Computed values

orthorhombic Bi2 I4 O13 in P212121 / r2SCAN / unit-cell volume (76 atoms) 1208 Å³
orthorhombic Cs1 F6 Pd2 in Imma / r2SCAN / unit cell volume 629.3 Å³ / number of atoms in the cell 36
monoclinic Ba3 Ge2 N6 Sr2 in C2/c / HSE06 / unit cell volume 972.4 Å³ / number of atoms in the cell 52
RbMgAgTe2 in Cmme / PBEsol / cell volume V (Z = 4) 661.5 Å³
wurtzite MgSe in P63mc / PET-MAD-S 1.6 (machine-learned potential) / unit-cell volume 105.6 Å³ / number of atoms in the cell 4
tetragonal Cr5 Cu1 in P4/mmm / HSE06 / volume of the conventional unit cell (6 atoms) 67.82 Å³ / volume per atom 11.30 Å³
monoclinic Fe1 In1 Mg3 N4 in P2/m / r2SCAN / unit cell volume 218.2 Å³ / number of atoms in the cell 18 / volume per atom 12.12 Å³
orthorhombic Al2 As3 Ga1 in Imm2 / optB88-vdW / cell volume 284.5 Å³ / number of atoms in the cell 12
orthorhombic Rb1 Se3 Sn1 Sr1 in Cmcm / r2SCAN+rVV10 / volume of the unit cell (Z = 4) 818.6 Å³
monoclinic Lu1 Na2 O4 Tl1 in P2/c / r2SCAN / volume of the unit cell (Z = 2) 209.0 Å³
monoclinic Cu11 Gd1 O16 P4 in Pm / r2SCAN / unit-cell volume 404.5 Å³ / number of formula units Z 1
trigonal Ag2 Al3 Cu1 in P-3m1 / rSCAN / unit cell volume 91.66 Å³ / number of formula units Z 1 / volume per atom 15.28 Å³
trigonal Al4 Ga3 In1 N8 in P3m1 / PBEsol / cell volume V 182.3 Å³ / number of atoms in the cell 16 / volume per atom 11.39 Å³
Pb2TeSe6 in C2/m / MACE-MPA-0 (machine-learned potential) / unit cell volume 522.9 Å³ / number of formula units Z 2
Co2NiCu in P4mm / EAM (force field) / unit cell volume (Z = 1) 44.99 Å³
6H-SiC / PBE / cell volume V (12 atoms) 125.8 Å³ / volume per atom 10.49 Å³